{"compound": "WMoRuCo5", "space_group": "C2", "method": "DFT-r2SCAN", "minimum first-shell coordination distance d_min of Ru [Å]": 2.490, "longest Ru bond length in the first coordination shell [Å]": 2.651}
{"compound": "Ti3PbO7", "space_group": "P21/m, monoclinic", "method": "r²SCANh", "volume [Å³ per atom]": 12}